| Formula | Symmetry | Case | Functional | Remark | Result | observed |
|---|---|---|---|---|---|---|
| Cs2CuMnCl6 | P4/nmm | - | r²SCAN+U+rVV10 | - | Cs root mean square displacement (1D RMSD) at 298 K 0.131 Å; Cu root mean square displacement (1D RMSD) at 298 K 0.131 Å; Mn root mean square displacement (1D RMSD) at 298 K 0.112 Å; Cl root mean square displacement (1D RMSD) at 298 K 0.130 Å | - |
| orthorhombic potassium trifluoroferrate(II) | Cmmm, #65 | - | HSE06 hybrid DFT | - | calculated direct gap Eg^dir 3.87 eV | - |
| tetragonal Cu2YLaO2Te2 | P4mm, #99 | electrons in the conduction band | r²SCAN + SOC | - | thermopower S with 1e+18 carriers/cm³ at 900 K -685 uV/K; thermopower S with 1e+19 carriers/cm³ at 900 K -490 uV/K; thermopower S with 1e+20 carriers/cm³ at 900 K -294 uV/K; thermopower S with 1e+21 carriers/cm³ at 900 K -123 uV/K | - |
| rhombohedral AlGaIn3N5 | R3m, #160 | biaxially strained by +3% in the (10-10) plane | DFT (PBEsol) | - | average volume per atom 14 Å3/atom | - |
| hexagonal RuLi3 | P6_3/mmc, #194 | with the lattice vectors of Mg3Ru | DFT (PBEsol) | - | calculated energy band gap 0.0 eV | - |
| tetragonal Au2ScCa | P4/mmm, #123 | - | r2SCAN meta-GGA | - | average net Bader charge per Ca atom 1.37 e; average net Bader charge per Sc atom 1.64 e; average net Bader charge per Au atom -1.51 e | - |
| tetragonal SnZr3Sr4O12 | P4/mmm, #123 | at 2 gigapascals | r2SCAN meta-GGA | - | calculated energy band gap 3.9 eV | - |
| monoclinic C10H9NO | P2_1, #4 | - | r²SCAN+rVV10 shifted to the HSE06 gap | - | index of refraction for a-polarized light (589 nm) 1.63; real part of the refractive index for E ∥ b at 589 nm 1.85; n(589 nm, E ⊥ ab) 1.94 | - |
| orthorhombic Ag5PO4F2 | Amm2, #38 | -3% uniaxial strain parallel to [100] | r2SCAN meta-GGA | - | E_strained − E_unstrained 3.268 meV atom⁻¹; uniaxial stress (tension positive) -2.606 GPa | - |
| KB3O5 | P21/c | - | r²SCANh | - | formation enthalpy -2.6 eV atom⁻¹ | K2B6O10 (phase not stated): formation enthalpy -1107.4 kcal/mol (polycrystal, 298 K, solution calorimetry) |
| orthorhombic Mg8SeTe7 | Fmm2, #42 | - | DFT (PBEsol) | - | average volume per atom 32 Å3/atom | - |
| tetragonal AuPdMg2 | P4/mmm, #123 | - | r2SCAN meta-GGA | metallic, and in good metals electrons carry most of the heat | B/G 2.99; longitudinal elastic wave velocity (vl) 4.02 km/s; transverse acoustic velocity 1.93 km/s; vm 2.17 km/s; Debye temperature 254 K; minimum lattice thermal conductivity 0.67 W/m-K | - |